Calculated properties

| compound | space group | functional | remark | theoretical electronic band gap [eV] |
|---|---|---|---|---|
| O6Sr2TmW | C2/m | HSE06 hybrid DFT | 4f levels left out | 1.22 |